Calculated properties

Within PET-MAD-S 1.6 (machine-learned potential), TaGe (F-43m, #216) is found to have a unit cell volume (Z = 4) of 196.3 Å³.

CrLi2O3 (Immm, #71) was studied in r2SCAN+U, where its unit cell volume equals 96.84 Å³ and its number of atoms in the cell equals 12.

MoHgO4 (C2/c, #15) was studied in HISS, where its unit cell volume (24 atoms) equals 329.9 Å³.

reidite (ZrSiO4) (I41/a) was studied in r2SCAN meta-GGA, where its unit cell volume equals 236.7 Å³, its number of atoms in the cell equals 24 and its volume per atom equals 9.864 Å³.

Hg4SSeTe2 (P-4m2, #115) was studied in PET-OMat-S (machine-learned potential), where its unit cell volume equals 262.2 Å³ and its number of formula units Z equals 1.

chalcopyrite GaAgS2 (I-42d, #122) was studied in PET-MAD-S 1.6+D3(BJ) (machine-learned potential), where its unit cell volume equals 338.4 Å³ and its number of formula units Z equals 4.

Within PET-OMAD-S (machine-learned potential), YGa6 (P4/nbm) is found to have a unit cell volume of 258.5 Å³ and a number of atoms in the cell of 14.

Within PET-OMat-S (machine-learned potential), AlCrV2 (P4_2/mmc, #131) is found to have a unit cell volume of 106.2 Å³ and a number of formula units Z of 2.